Computed values

Compound; Symmetry; Functional; Result
MgAl2Cl8 (magnesium chloroaluminate); C2/c; r²SCAN+rVV10; "rms displacement along one axis at 0 K (Mg) 0.065 Å; rms displacement along one axis at 0 K (Al) 0.059 Å; rms displacement along one axis at 0 K (Cl) 0.066 Å"
Tl2P2S6; Immm; DFT-r2SCAN; "rms displacement along one axis at 0 K (Tl) 0.054 Å; rms displacement along one axis at 0 K (P) 0.053 Å; rms displacement along one axis at 0 K (S) 0.066 Å"